Computed values

Crystal; Symmetry; Case; Method; Remark; (+1/-1) charge transition level above the VBM [eV]; (+1/-1) charge transition level below the CBM [eV]; (-1/-3) charge transition level above the VBM [eV]; (-1/-3) charge transition level below the CBM [eV]
OPYZn; R3̄m, #166; oxygen-on-phosphorus antisite defect (OP); r2SCAN with HSE06 band edges; further charges may be stable; 0.32; 1.72; 1.81; 0.24